Calculations on CrHoBr₆ [C2, monoclinic] with r2SCAN+U+rVV10 yield an electron effective mass of 3.10 electron masses.